DFT results

- MnCo2Al intermetallic (Fm-3m): AM05 (remark: without LO-TO splitting) highest optical phonon frequency at Γ 364 cm⁻¹